Calculations on p-type transport in GaAgTeS (Cc) with HSE06 + spin-orbit coupling yield a maximum power factor divided by relaxation time at 300 K with a Seebeck coefficient magnitude of at least 100 μV/K of 3.3 ×10¹⁰ W/(m K² s).

Calculations on conduction electrons in palladium(II) bromide (PdBr2) (C2/c) with HSE06 + spin-orbit coupling yield a maximum power factor divided by relaxation time at 300 K with a Seebeck coefficient magnitude of at least 100 μV/K of 10 ×10¹⁰ W/(m K² s).

Calculations on p-type transport in Ge2S3 (Pnma) with r2SCAN + spin-orbit coupling (remark: The undoped crystal's own electrons and holes change the coefficient by 10 μV/K or more up to 10¹⁹ per cm³ at 600 K and up to 10¹⁹ at 900 K, and the second set's often at heavier doping and lower temperature too. Those values, of which some even have their sign reversed, hang on the gap, and on giving electrons and holes the same relaxation time. r2SCAN usually makes a gap too narrow. HSE06 gives these bands a gap of 0.99 eV) yield a maximum S²σ/τ at 300 K of 6.8 ×10¹⁰ W/(m K² s), a maximum S²σ/τ at 600 K of 17 ×10¹⁰ W/(m K² s) and a maximum S²σ/τ at 900 K of 24 ×10¹⁰ W/(m K² s).

Calculations on p-type transport in Sr3InP3 (strontium indium phosphide) (Pnma) with HSE06 + spin-orbit coupling yield a maximum S²σ/τ at 300 K of 4.6 ×10¹⁰ W/(m K² s), a maximum S²σ/τ at 600 K of 12 ×10¹⁰ W/(m K² s) and a maximum S²σ/τ at 900 K of 22 ×10¹⁰ W/(m K² s).

Calculations on p-type transport in Sc2GeO5 (C2/c) with r2SCAN + spin-orbit coupling (remark: The holes are so heavy that they may hop rather than move in bands, which the calculation assumes) yield a maximum S²σ/τ at 300 K of 7.6 ×10¹⁰ W/(m K² s).

Calculations on conduction electrons in BaPt2S4 (barium platinum sulfide) (P21/m) with HSE06 + spin-orbit coupling yield a maximum S²σ/τ at 300 K of 6.9 ×10¹⁰ W/(m K² s), a maximum S²σ/τ at 600 K of 16 ×10¹⁰ W/(m K² s) and a maximum S²σ/τ at 900 K of 25 ×10¹⁰ W/(m K² s).

Calculations on holes in Ba2Sr3CaMg2Si4O16 (Pm) with HSE06 + spin-orbit coupling yield a maximum S²σ/τ at 300 K of 17 ×10¹⁰ W/(m K² s), a maximum S²σ/τ at 600 K of 25 ×10¹⁰ W/(m K² s) and a maximum S²σ/τ at 900 K of 28 ×10¹⁰ W/(m K² s).

Calculations on p-type transport in NbVO5 (niobium vanadium oxide) (Pnma) with HSE06 + spin-orbit coupling yield a maximum S²σ/τ at 300 K of 11 ×10¹⁰ W/(m K² s), a maximum S²σ/τ at 600 K of 20 ×10¹⁰ W/(m K² s) and a maximum S²σ/τ at 900 K of 25 ×10¹⁰ W/(m K² s).

With r2SCAN + spin-orbit coupling, we obtain for conduction electrons in Ba4SbPO (I4mm) (remark: The undoped crystal's own electrons and holes change the coefficient by 10 μV/K or more up to 10¹⁸ per cm³ at 900 K, and the second set's often at heavier doping and lower temperature too. Those values hang on the gap, and on giving electrons and holes the same relaxation time. r2SCAN usually makes a gap too narrow. HSE06 gives these bands a gap of 1.07 eV) a maximum S²σ/τ at 300 K of 2.7 ×10¹⁰ W/(m K² s).

Calculations on p-type transport in Li2TaNbO6 (lithium tantalum niobium oxide) (P4mm) with HSE06 + spin-orbit coupling yield a maximum S²σ/τ at 300 K of 30 ×10¹⁰ W/(m K² s), a maximum S²σ/τ at 600 K of 57 ×10¹⁰ W/(m K² s) and a maximum S²σ/τ at 900 K of 78 ×10¹⁰ W/(m K² s).

Calculations on conduction electrons in Hf3ZrO8 (hafnium zirconium oxide) (P-1) with r2SCAN + spin-orbit coupling yield a maximum S²σ/τ at 300 K of 7.8 ×10¹⁰ W/(m K² s), a maximum S²σ/τ at 600 K of 18 ×10¹⁰ W/(m K² s) and a maximum S²σ/τ at 900 K of 27 ×10¹⁰ W/(m K² s).

Calculations on p-type transport in Ba3P6O6N8 (P-3) with HSE06 + spin-orbit coupling yield a maximum S²σ/τ at 300 K of 9.0 ×10¹⁰ W/(m K² s), a maximum S²σ/τ at 600 K of 17 ×10¹⁰ W/(m K² s) and a maximum S²σ/τ at 900 K of 22 ×10¹⁰ W/(m K² s).